Simulation summary

Q: What does PBEsol give for cubic Th3P4-type Ti3N4?
A: The longitudinal wave velocity of the polycrystalline aggregate is 9.131 km/s, the S-wave velocity of the polycrystalline material is 5.273 km/s and the Debye temperature from elastic wave velocities is 849.4 K.